DFT results

compound  space group  system  theory  remark  result
Hf5GaSb3  P63/mcm, #193  -  r2SCAN meta-GGA  -  pressure coefficient of the highest-frequency mode 2.6 cm-1/GPa; −d ln ω_max/d ln V 1.40; smallest Gruneisen parameter of phonon modes at 50 cm-1 and above 1.1; B0 128 GPa
Y3Mg5  Cmmm, #65  -  r2SCAN meta-GGA  -  average vacancy-set energy 1.42 eV
Pd14AuSb  Amm2, #38  -  r2SCAN meta-GGA  -  mean atomic volume 15 Å³ per atom
RbCo2Se3  Cmcm, #63  -  r2SCAN meta-GGA  -  average on-site force constant of Rb 19 N/m; average on-site force constant of Co 153 N/m; average on-site force constant of Se 113 N/m
YScZn17  R3m, #160  -  r2SCAN meta-GGA  -  mean atomic volume 15 Å³ per atom
Mg2Mo3O8  P63mc  -  r2SCAN+U  -  E_hull 68 meV/atom; ρ 5.41 g/cm^3
TaC/In2AsP (110) stack  -  -  r2SCAN with HSE06 band edges  this method failed a lab check: a barrier's change between two contacts on one III–V crystal; this method failed a lab check: a barrier's change between two nitrides or other such compounds on Si or Ge  Ec − EF at the interface -0.22 eV; EF − Ev at the interface 0.98 eV
R-3m Ba3As2O8(0001) on Pm-3m BaZrO3(100)  -  -  r2SCAN+rVV10 with HSE06 band edges  -  hole barrier from Ba3As2O8 into BaZrO3 -1.18 eV; electron barrier from BaZrO3 into Ba3As2O8 0.414 eV
Pt2Al3  P-3m1  -  CHGNet 0.3.0 (machine-learned potential)  -  mean atomic volume 16 Å³ per atom
LaAu2Si2  I4/mmm, #139  -  HSE06 hybrid DFT  without LO-TO splitting  highest phonon wavenumber at q = 0 (without LO–TO splitting) 418 cm-1
UAs2O6  C2/m, #12  -  r2SCAN+rVV10  -  monolayer electron affinity 4.75 eV; layer height h from lowest to highest nucleus 3.31 angstrom; stacking period per layer in the parent crystal 4.77 angstrom; minimum interatomic separation between neighbouring layers 2.82 angstrom
ScCd2  P6/mmm, #191  on the lattice of ScZn2  WC+SOC  -  theoretical E_gap 0.0 eV
MgZn2Cr3O8  R-3m, #166  -  r2SCAN+U  -  net magnetic moment μ 0.6 Bohr magnetons per atom
Zr11Os4  Fm-3m, #225  -  r2SCAN meta-GGA  -  average vibrational frequency of the zirconium atoms 149 cm-1; average vibrational frequency of the osmium atoms 111 cm-1
Co2Sn3Te3  R-3, #148  (10-11)-oriented surface, terminated by a half layer of Sn2Te2, with SnTe2 beneath, from the bulk band edges  r2SCAN meta-GGA  -  surface ionization potential (IP) 4.9 eV
YO  P-3m1, #164  -  r2SCAN+rVV10  -  E_hull 78 meV/atom; cohesive energy per atom 6.79 eV atom⁻¹; ρ 4.65 g/cm^3
Ti5MoCu2  I4/mmm  neutral Mo vacancy, 32-atom cell  HSE06 hybrid DFT  -  density of states N(E) averaged over approximately EF ± 0.4 eV 0.973 states/eV per atom
La2Rh4AgSn3  P-4m2  -  r2SCAN meta-GGA  -  L* value 78; a* value 1; b* coordinate in CIELAB colour space 0.00; CIE 1976 a,b chroma 1
Bi2Se3 (0001) [R-3m]/PbSe (111) [Fm-3m] interface  -  -  r2SCAN+rVV10  -  work per unit area to separate the interface into two free surfaces 0.376 J/m2; shortest interatomic distance across the interface 3.34 angstrom
Ca4BiTe2Br  I4/mmm, #139  -  PET-OMAD-S (machine-learned potential)  -  bulk modulus K 37 GPa
In2Ga2P2AsSb  C2, #5  1 + 1 superlattice  SevenNet-0 (machine-learned potential)  -  Voigt–Reuss–Hill shear modulus 20.62 GPa; modulus of elasticity (Hill average) 54.49 GPa; largest normal-mode wavenumber at the simulation cell's Brillouin-zone center 307.7 cm-1; Poisson's ratio νH in the Hill approximation 0.321; Vickers hardness predicted by an empirical model 3.114 GPa; polycrystalline longitudinal elastic wave velocity vl 3.977 km/s
V2Sb  I4/mmm, #139  -  r2SCAN meta-GGA  -  antiferromagnetic-to-paramagnetic transition temperature 884 K; mean-field critical temperature 1630 K; paramagnetic Curie–Weiss temperature -2140 K; bandwidth of the spin-wave dispersion 618 meV
amorphous Al72Hf12Zr9Y7 oxide  -  -  r2SCAN with HSE06's shift  a learned potential made the glass  theoretical Tauc gap 5.727 eV; refractive index at 633 nm 1.812
SmSF (001) [P4/nmm]/LaSF (101) [P4/nmm], fit 3  -  -  r2SCAN+rVV10 with HSE06 band edges  4f levels left out  hole barrier from SmSF into LaSF -0.216 eV; electron barrier from LaSF into SmSF -0.531 eV
amorphous Ge44Te45Se11  -  -  r2SCAN+rVV10  a learned potential made the glass  phonon heat capacity Cv(500 K) in the harmonic approximation 0.251 kJ/(kg K); phonon heat capacity Cv(600 K) in the harmonic approximation 0.252 kJ/(kg K)
CuGaTeS  Cc, #9  nitrogen at the tellurium position, in the growth that favours it most  r2SCAN with HSE06 band edges  -  defect formation enthalpy with the Fermi energy at midgap 2.15 eV
Ba2Ni2Ge2N  C2/m, #12  -  r2SCAN meta-GGA  -  bulk modulus K 56 GPa
TaIrSe4  Pmn21, #31  -  r2SCAN+rVV10  -  bulk/shear modulus ratio 1.95; longitudinal wave velocity 2.95 km/s; speed of sound (transverse waves) 1.63 km/s; average elastic wave velocity vm 1.82 km/s; Debye characteristic temperature 193 K; minimum phonon thermal conductivity 0.44 W m⁻¹ K⁻¹
AlAs0.6875P0.3125/MgS0.875Te0.125 on Ge(110)  -  -  HSE06+SOC  this method failed a lab check: barrier for electrons  electron barrier from AlAs0.6875P0.3125 into MgS0.875Te0.125 0.252 eV
BaUHfS6  P-31c, #163  -  r2SCAN+rVV10  -  theoretical minimum direct band gap with spin-orbit coupling 1.03 eV
MnAuAl  P4/mmm, #123  -  r2SCAN meta-GGA  -  theoretical E_gap 0.0 eV
Bi7NbSb24S48  Cm  -  r2SCAN+rVV10  the magnetic order is undecided  highest magnetic moment on any atom 0.67 Bohr magnetons; saturation magnetization 0.01 T; absolute DOS spin polarization at EF 0.00 %; E(lowest non-FM order) − E(FM) 0.0 meV per magnetic atom